First-principles data

With rev-vdW-DF2, we obtain for tetragonal Ti2MoRu (#123) a conventional cell volume of 59.81 Å³, a number of formula units Z of 1 and a volume per atom of 14.95 Å³.
Calculations on monoclinic InGa4P4Sb (#8) with PET-OMat-S (machine-learned potential) yield a cell volume of 471.1 Å³ and a number of formula units Z of 2.
With r2SCAN+U, we obtain for monoclinic AgZnCoF6 (#9) a cell volume (Z = 4) of 481.3 Å³ and a volume per atom of 13.37 Å³.
Calculations on LaRhSn2 (Cmcm) with DFT (PBE) yield a volume of the unit cell of 384.2 Å³, a number of atoms in the cell of 16 and a volume per atom of 24.01 Å³.
Calculations on BeZnB (F-43m) with r2SCAN+SOC yield a volume of the unit cell of 120.2 Å³ and a number of atoms in the cell of 12.
With r2SCAN meta-GGA, we obtain for tetragonal CaNi2GeSi (#129) a unit cell volume of 155.2 Å³, a number of atoms in the cell of 10 and a volume per atom of 15.52 Å³.
Calculations on tetragonal HfGe2N4 (#91) with HSE06 hybrid DFT yield a unit cell volume (28 atoms) of 308.0 Å³ and a volume per atom of 11.00 Å³.
Calculations on tetragonal ordered InSb0.5As0.5 (#115) with DFT (PBEsol) yield a volume of the conventional unit cell (4 atoms) of 125.4 Å³.
With r2SCAN+rVV10, we obtain for rhombohedral Mg3In2Se6 (#146) a unit cell volume (hexagonal axes, Z = 3) of 913.4 Å³ and a volume per atom of 27.68 Å³.
With MACE-MPA-0 (machine-learned potential), we obtain for monoclinic InAl3NAs3 (#8) a unit cell volume of 684.3 Å³ and a number of formula units Z of 4.
Calculations on monoclinic ZrGeSi4N8 (#12) with GFN1-xTB (tight binding) yield a unit-cell volume of 269.9 Å³, a number of atoms in the cell of 28 and a volume per atom of 9.640 Å³.
Calculations on cubic SbRb3 with SevenNet-l3i5 (machine-learned potential) yield a conventional cell volume (16 atoms) of 713.3 Å³.
Calculations on trigonal TbAl2Si2 (#164) with r2SCAN meta-GGA yield a unit-cell volume (Z = 1) of 100.2 Å³.
With rev-vdW-DF2, we obtain for monoclinic Sn2PtS2Se4 (#8) a conventional cell volume of 425.3 Å³ and a number of atoms in the cell of 18.
Calculations on ScAg2Si2 (I4/mmm) with r2SCAN meta-GGA yield a cell volume (Z = 2) of 174.1 Å³.
Calculations on triclinic UO3 (uranic oxide) (#2) with r2SCAN+rVV10 yield a cell volume V (12 atoms) of 167.4 Å³.